Computed values

crystal & symmetry & functional & result \\
\hline
LaTiNSe$_{2}$ & #24 & GGA-PBEsol & cell volume (Z = 4) 387.2 Å³ \\
BaSr3Cu4Sb4 & C2/m & SevenNet-l3i5 (machine-learned potential) & unit-cell volume 654.0 Å³; number of formula units Z 2 \\
SrB$_{4}$O$_{7}$ & #18 & HSE & cell volume V 200.2 Å³; number of formula units Z 2 \\
Be$_{2}$Zn$_{3}$Se$_{5}$ & #160 & r²SCAN & cell volume V (hexagonal axes) 616.0 Å³; number of formula units Z 3 \\
WAg$_{2}$Ni & #47 & EAM (force field) & volume of the unit cell (4 atoms) 64.36 Å³ \\
B2 AuMg & - & GGA-PBE & unit cell volume 36.18 Å³; number of formula units Z 1 \\
Cs$_{3}$KTe$_{2}$Cl$_{8}$I$_{4}$ & #115 & r²SCAN & volume of the unit cell (18 atoms) 666.8 Å³ \\
tetragonal BaTiO3 & P4mm & GGA-PBE & unit-cell volume 66.75 Å³; number of formula units Z 1 \\
Ti4AuC2 & Cmcm & r²SCAN & cell volume 374.1 Å³; number of atoms in the cell 28 \\
Y$_{2}$RhGe & #38 & GGA-PBEsol & cell volume 172.0 Å³; number of atoms in the cell 8; volume per atom 21.50 Å³ \\
CaBi$_{2}$O$_{6}$ & #162 & r²SCAN & volume of the unit cell (Z = 1) 132.6 Å³; volume per atom 14.73 Å³ \\
A-type Y$_{2}$O$_{3}$ & #164 & r²SCAN & unit cell volume 67.66 Å³; number of atoms in the cell 5 \\
In$_{4}$AlN$_{3}$Sb$_{2}$ & #160 & PET-OMat-S (machine-learned potential) & volume of the unit cell (hexagonal axes) 616.6 Å³; number of atoms in the cell 30 \\
TiV$_{2}$Ru & #216 & vdW-DF-cx & conventional cell volume 217.2 Å³; number of atoms in the cell 16 \\
AlZr$_{3}$GeSiSe$_{3}$ & #6 & r²SCAN & volume of the unit cell 344.2 Å³; number of atoms in the cell 18 \\
C$_{26}$H$_{20}$N$_{2}$ & #5 & r²SCAN+rVV10 & conventional cell volume 881.3 Å³; number of formula units Z 2; volume per atom 9.180 Å³ \\